CrVO4-type VPO4 [Cmcm] was studied in r2SCAN+U+rVV10, where its elastic shear modulus equals 70 GPa and its Young's modulus of elasticity equals 177 GPa. Within r²SCAN, GdAu<sub>3</sub>Al<sub>7</sub> [R-3c] is found to have an elastic shear modulus of 70.4 GPa, a Young's modulus of elasticity of 175 GPa, a Poisson coefficient of 0.24, a density of 7.88 g/cm^3, a B of 112 GPa and a universal anisotropic index of 0.23. Sr2Rh4SnBi3 [P-4m2] was studied in r²SCAN, where its elastic shear modulus equals 22.9 GPa, its Young's modulus of elasticity equals 63.2 GPa, its Poisson coefficient equals 0.38, its density equals 9.40 g/cm^3, its B equals 88.2 GPa and its universal anisotropic index equals 0.30. Within r²SCAN, Nb<sub>7</sub>MoN<sub>12</sub> [Pm] is found to have an elastic shear modulus of 183 GPa and a Young's modulus of elasticity of 461 GPa. Within r2SCAN+U, BaMgCrF<sub>7</sub> [P2<sub>1</sub>/c] is found to have an elastic shear modulus of 34.4 GPa, a Young's modulus of elasticity of 87.5 GPa, a Poisson coefficient of 0.27, a density of 4.46 g/cm^3, a B of 63.8 GPa and a universal anisotropic index of 0.50. Within r²SCAN, Nb<sub>10</sub>Ge<sub>6</sub>N [P-31m] is found to have an elastic shear modulus of 102 GPa, a Young's modulus of elasticity of 261 GPa, a Poisson coefficient of 0.28, a density of 8.49 g/cm^3, a B of 198 GPa and a universal anisotropic index of 0.07. Within r²SCAN, chalcopyrite BeSiP<sub>2</sub> is found to have an elastic shear modulus of 76.4 GPa, a Young's modulus of elasticity of 183 GPa, a Poisson coefficient of 0.20, a density of 2.46 g/cm^3, a B of 99.8 GPa and a universal anisotropic index of 0.27. Within r²SCAN, HfSb<sub>2</sub> [Pnnm] is found to have an elastic shear modulus of 53.7 GPa, a Young's modulus of elasticity of 134 GPa, a Poisson coefficient of 0.25, a density of 9.61 g/cm^3, a B of 88.9 GPa and a universal anisotropic index of 0.10. YFeBN [P4/nmm] was studied in r²SCAN, where its elastic shear modulus equals 101 GPa, its Young's modulus of elasticity equals 252 GPa, its Poisson coefficient equals 0.25, its density equals 6.09 g/cm^3, its B equals 169 GPa and its universal anisotropic index equals 1.3. Within r²SCAN, MgPdAu [Cmcm] is found to have an elastic shear modulus of 41.9 GPa, a Young's modulus of elasticity of 113 GPa, a Poisson coefficient of 0.34, a density of 11.1 g/cm^3, a B of 119 GPa and a universal anisotropic index of 0.64. Within r²SCAN, Sr<sub>3</sub>N<sub>2</sub> [Ia-3] is found to have an elastic shear modulus of 24 GPa and a Young's modulus of elasticity of 62 GPa. Within r²SCAN, V<sub>9</sub>Mo<sub>2</sub> [C2/m] is found to have an elastic shear modulus of 39.0 GPa, a Young's modulus of elasticity of 110 GPa, a Poisson coefficient of 0.41, a density of 7.19 g/cm^3, a B of 196 GPa and a universal anisotropic index of 2.3. La<sub>3</sub>InSn<sub>3</sub> [C2/m] was studied in r²SCAN, where its elastic shear modulus equals 28.1 GPa, its Young's modulus of elasticity equals 72.5 GPa, its Poisson coefficient equals 0.29, its density equals 6.84 g/cm^3, its B equals 56.9 GPa and its universal anisotropic index equals 1.5. Within r²SCAN, CaNd3Ta2N6 [C2/m] is found to have an elastic shear modulus of 114 GPa and a Young's modulus of elasticity of 282 GPa. Within r²SCAN, Rb2Ga2B2P4O16(OH)2 [P1] is found to have an elastic shear modulus of 44 GPa and a Young's modulus of elasticity of 112 GPa. Within r²SCAN, Zr<sub>4</sub>PdSn [P4/mcc] is found to have an elastic shear modulus of 36.5 GPa, a Young's modulus of elasticity of 99.1 GPa, a Poisson coefficient of 0.36, a density of 7.54 g/cm^3, a B of 118 GPa and a universal anisotropic index of 1.5. Within r²SCAN, YRh<sub>2</sub>Zn<sub>2</sub> [P4/mbm] is found to have an elastic shear modulus of 56.6 GPa, a Young's modulus of elasticity of 150 GPa, a Poisson coefficient of 0.32, a density of 8.85 g/cm^3, a B of 141 GPa and a universal anisotropic index of 0.26. Within r²SCAN, B8 AlAs is found to have an elastic shear modulus of 42.5 GPa, a Young's modulus of elasticity of 111 GPa, a Poisson coefficient of 0.30, a density of 4.68 g/cm^3, a B of 93.3 GPa and a universal anisotropic index of 0.46. Measurements on it find a bulk modulus of 73 GPa (NiAs type, high-pressure phase, extrapolated to zero pressure, EDXD). Measurements on AlAs (F-43m) find a shear modulus of 42.4 GPa, a Young's modulus of 116 GPa, a Poisson's ratio of 0.27 and a density of 3.79 g/cm³ (298 K). Within r²SCAN, Zr4GeSi7 [P-1] is found to have an elastic shear modulus of 96 GPa and a Young's modulus of elasticity of 231 GPa. Li<sub>2</sub>Ta<sub>4</sub>O<sub>11</sub> [R-3c] was studied in r²SCAN, where its elastic shear modulus equals 53 GPa and its Young's modulus of elasticity equals 143 GPa. Within r2SCAN+rVV10, C<sub>3</sub>H<sub>18</sub>N<sub>3</sub>Na<sub>3</sub>O<sub>9</sub>S<sub>3</sub> [R-3] is found to have an elastic shear modulus of 7.5 GPa, a Young's modulus of elasticity of 20.4 GPa, a Poisson coefficient of 0.36, a density of 1.63 g/cm^3, a B of 24.8 GPa and a universal anisotropic index of 2.7. La<sub>4</sub>Ir<sub>3</sub>Ge [Pmm2] was studied in r²SCAN, where its elastic shear modulus equals 19.6 GPa, its Young's modulus of elasticity equals 54.6 GPa, its Poisson coefficient equals 0.39, its density equals 10.1 g/cm^3, its B equals 86.3 GPa and its universal anisotropic index equals 0.81. Ba2GeTe2S2 [P21/m] was studied in r2SCAN+rVV10, where its elastic shear modulus equals 16.2 GPa, its Young's modulus of elasticity equals 41.6 GPa, its Poisson coefficient equals 0.28, its density equals 4.97 g/cm^3, its B equals 31.7 GPa and its universal anisotropic index equals 1.2. Within r²SCAN, Ca<sub>2</sub>YZn<sub>3</sub> [Cmmm] is found to have an elastic shear modulus of 30.2 GPa, a Young's modulus of elasticity of 73.8 GPa, a Poisson coefficient of 0.22, a density of 4.27 g/cm^3, a B of 44.5 GPa and a universal anisotropic index of 0.47.